Ga8N2AsP3Sb2 in C2; GGA-PBEsol; 50th-percentile optical transition energy: 3.633 eV
pyrochlore Lu2Ti2O7 in Fd-3m; GGA-PBEsol; 50th-percentile optical transition energy: 6.873 eV